Calculations on copper titanium arsenide (CuTi2As3) (P-4m2, No. 115) with DFT (PBEsol) yield a conventional cell volume (Z = 1) of 93.79 Å³ and a volume per atom of 15.63 Å³.
With optB88-vdW, we obtain for La2Au6Tl intermetallic (P-3m1, No. 164) a cell volume V (9 atoms) of 209.2 Å³.
Calculations on Al4As4BSb (Imm2, No. 44) with PET-MAD-S 1.6+D3(BJ) (machine-learned potential) yield a conventional cell volume (20 atoms) of 436.7 Å³.
With MACE-MPA-0 (machine-learned potential), we obtain for barium molybdenum tungsten oxide (Ba2MoWO6) (Fm-3m, No. 225) a volume of the unit cell of 579.6 Å³, a number of atoms in the cell of 40 and a volume per atom of 14.49 Å³.
With DFT (PBEsol), we obtain for Ta4NbW5 intermetallic (P4/mmm, No. 123) a volume of the unit cell of 164.9 Å³, a number of formula units Z of 1 and a volume per atom of 16.49 Å³.
With GAM, we obtain for radium oxide (RaO) (P6_3mc, No. 186) a cell volume V (Z = 2) of 120.0 Å³ and a volume per atom of 29.99 Å³.
With hybrid DFT (HSE06), we obtain for Cd3GaIn2S3Sb3 (Cm, No. 8) a conventional cell volume (24 atoms) of 704.6 Å³ and a volume per atom of 29.36 Å³.
With r2SCAN+rVV10, we obtain for Bi2VTe5 (P-1) a volume of the conventional unit cell (64 atoms) of 2058 Å³.